{"compound": "AgAl", "space_group": "No. 141", "system": "on the lattice of AgIn", "method": "rVV10", "remark": "doubtful", "Fermi velocity averaged over the Fermi surface [10⁵ m/s]": 9.883}
{"compound": "Mg(BF4)3", "space_group": "P63/m", "method": "r²SCAN+rVV10", "computed band gap in the semiconducting spin channel [eV]": 9.85}
{"compound": "Ag₂In(010) surface", "space_group": "No. 62", "system": "4.2 Å film", "method": "HSE06", "remark": "doubtful", "N(E) within ~0.2 eV of E_F [states/eV per atom]": 0.244}
{"compound": "WCo2Rh", "space_group": "I4/mmm", "system": "at 5 GPa", "method": "WC", "remark": "doubtful: the run may have ended in a false, metastable or unconverged electronic or spin state", "N(E) within ~0.4 eV of E_F [states/eV per atom]": 1.585, "largest local magnetic moment (spin contribution) [μ_B]": 0.000}
{"compound": "MgGe(BO3)2", "space_group": "R-3", "method": "r2SCAN", "shear modulus [GPa]": 107, "Young modulus [GPa]": 265}
{"compound": "Co2Pt", "space_group": "Cmcm", "method": "r2SCAN", "shear modulus [GPa]": 87.0, "Young modulus [GPa]": 232, "Poisson's coefficient ν": 0.33, "theoretical density [g cm⁻³]": 13.9, "inverse volume compressibility [GPa]": 231, "A_U": 0.23}
{"compound": "Ba₄CuZn₃", "space_group": "No. 25", "method": "r2SCAN", "Ba-5d N(E_F) per eV per Ba atom": 1.40, "Cu-3d N(E_F) per eV per Cu atom": 0.10, "Zn-3d N(E_F) per eV per Zn atom": 0.008}
{"compound": "Li₂TcO₄", "space_group": "No. 122", "method": "r2SCAN", "volume magnetization μ_0M [T]": 0.14}
{"compound": "Nb₃C₂P", "space_group": "No. 194", "method": "r2SCAN", "electron occupation of the 4d subshell per niobium atom": 4.0, "electron occupation of the 2p subshell per carbon atom": 3.2, "C 2p-band center vs. E_F (occupied states) [eV]": -4.55, "electron occupation of the 3p subshell per phosphorus atom": 3.5, "P 3p-band center vs. E_F (occupied states) [eV]": -4.30}
{"compound": "manganese titanate-II", "method": "r2SCAN", "r²SCAN-calculated μ_0M_s [T]": 0.00}
{"compound": "Ga3AlAs3Sb", "space_group": "R3m", "system": "+2.4% biaxial strain in the (0001) plane", "method": "r2SCAN", "V/N [Å³ per atom]": 25}
{"compound": "monolayer GeSe on Ag(111)", "method": "r²SCAN+rVV10 with HSE06 band edges", "remark": "this method failed a lab check: a barrier's change between two contacts, against spectra", "Φ_Bn [eV]": 0.836, "Φ_Bp [eV]": 1.035}
{"compound": "theta-CuAl2", "space_group": "I4/mcm", "system": "dilute Rh solute", "method": "r2SCAN", "remark": "it replaces Cu; with a chemical potential of -0.48 eV for the replaced atom", "heat of solution with respect to the pure elemental solute [eV]": -2.07}
{"compound": "Ba₂Mg₃Al", "space_group": "No. 166", "method": "r2SCAN", "reflectance (λ = 450 nm) [%]": 50, "reflectance (λ = 550 nm) [%]": 58, "reflectance (λ = 633 nm) [%]": 60, "reflectance (λ = 650 nm) [%]": 60}
{"compound": "Zr₃CoGa₅", "space_group": "No. 189", "method": "r2SCAN", "shear modulus [GPa]": 86.3, "Young modulus [GPa]": 213, "Poisson's coefficient ν": 0.23, "theoretical density [g cm⁻³]": 7.56, "inverse volume compressibility [GPa]": 132, "A_U": 0.37}
{"compound": "cubic HoTe (100)/cubic Y₃Al₅O₁₂ (100) junction", "method": "r²SCAN+rVV10", "smallest cross-interface atomic separation [angstrom]": 2.07, "interface dipole potential [eV]": 0.54}
{"compound": "Cs₃PtH₅", "space_group": "No. 127", "system": "p-type conduction", "method": "HSE06 with spin–orbit coupling", "S at carrier concentration 1e+18 cm⁻³ and T = 900 K [μV/K]": 603, "S at carrier concentration 1e+19 cm⁻³ and T = 900 K [μV/K]": 406, "S at carrier concentration 1e+20 cm⁻³ and T = 900 K [μV/K]": 217}
{"compound": "Ca₄ZnO₅", "space_group": "No. 79", "method": "r2SCAN", "V/N [Å³ per atom]": 13}
{"compound": "Sc₄GaTe₃", "space_group": "No. 13", "method": "r²SCAN+rVV10", "shear modulus [GPa]": 41, "Young modulus [GPa]": 101}
{"compound": "TaCrP", "space_group": "Pnma", "method": "PBEsol", "minority-spin electron-phonon coupling constant λ": 0.60, "transport e-ph coupling strength of minority-spin electrons": 0.61}
{"compound": "strontium hydrogen selenite", "space_group": "No. 2", "method": "r²SCAN+rVV10 and r²SCAN", "hole–LO-phonon Fröhlich coupling α_h": 6.19, "effective LO phonon energy ħω_LO [meV]": 45}
{"compound": "KTl₂RhCl₆", "space_group": "No. 14", "method": "r²SCAN+rVV10", "electron occupation of the 3p subshell per potassium atom": 6.0, "occupied K 3p band centre relative to the VBM [eV]": -12.65, "electron occupation of the 6s subshell per thallium atom": 1.9, "occupied Tl 6s band centre relative to the VBM [eV]": -3.52, "electron occupation of the 6p subshell per thallium atom": 0.8, "electron occupation of the 4d subshell per rhodium atom": 7.6}
{"compound": "VPd₂Pt", "space_group": "No. 11", "method": "r2SCAN", "Fermi-level density of states [per eV per atom]": 0.70}
{"compound": "Lu₄N₂S₃", "space_group": "No. 12", "method": "r2SCAN", "average volume of lutetium atoms by Bader partitioning [Å^3]": 13.7, "average volume of nitrogen atoms by Bader partitioning [Å^3]": 17.9, "average volume of sulfur atoms by Bader partitioning [Å^3]": 28.7}